RhGe2 (space group C2/m) was studied in DFT (r2SCAN), where its absorption of a small sphere in water (400 to 700 nm) equals 10 μm²/μm³ and its absorption of a small sphere in water (700 to 1350 nm) equals 4.4 μm²/μm³. Sr3La2Pt4Zn2 (space group P-3m1) was studied in r2SCAN+rVV10, where its field gradient Vzz (La) equals 7.23 ×10²¹ V/m², its field gradient's asymmetry (La) equals 0.00, its quadrupole coupling size (La) equals 36.0 MHz, its highest NQR line (La) equals 7.72 MHz, its field gradient Vzz (Zn) equals 9.38 ×10²¹ V/m² and its field gradient's asymmetry (Zn) equals 0.00. Within DFT (PBEsol), calcium ferrate(VI) (space group I4_1/a) is found to have a lowest optical phonon at the zone centre (negative if imaginary) of 114.0 cm⁻¹. Within r2SCAN+rVV10, the α-CaF2(111)/3C-Ag(111) interface (remark: an idealized interface; this method failed its lab check) is found to have an inverse interface capacitance with relaxed ions of 1.4 m²/F and an added equivalent oxide thickness with relaxed ions of 0.5 Å. Sc3Pd4Cd (space group R-3m) was studied in DFT (r2SCAN), where its wavelength (dip in reflectance) equals 440 nm and its reflectance (dip in reflectance) equals 27 %. the hexagonal MoS2(0001)/orthorhombic GdScO3(110) interface was studied in r2SCAN+rVV10, where its work of separation equals 0.414 J/m², its shortest distance across equals 2.99 Å and its interface dipole equals 0.421 eV. Within r2SCAN+rVV10, P4/mmm FePt(001) on Cmc21 Bi2SiO5(100) is found to have a shortest distance across of 1.86 Å and an interface dipole of -1.19 eV. Within r2SCAN with HSE06 band edges, Cd-site Dy in MgCdSi2P4 (space group I-4) (remark: 4f levels left out) is found to have a transition level above valence band (+1/0) of 1.99 eV and a transition level below conduction band (+1/0) of 0.12 eV.